Computed values

r²SCAN+rVV10 run on CaLa2Sb2 [#127] finished: density of states at the Fermi level with spin-orbit coupling = 0.30 per eV per atom
DFT-r2SCAN run on Gd2SnH2 [#139] finished: density of states at the Fermi level with spin-orbit coupling = 0.08 per eV per atom
r²SCAN+rVV10 run on Na3CeZr2Te6 [#12] finished: density of states at the Fermi level with spin-orbit coupling = 0.40 per eV per atom
r²SCAN+rVV10 run on CaSc4Te6 [#63] finished: density of states at the Fermi level with spin-orbit coupling = 0.46 per eV per atom